Calculated properties

## rhombohedral LiYS2 in R-3m, no. 166
HSE06 results
computed smallest direct band-gap energy E_g,dir: 4.01 eV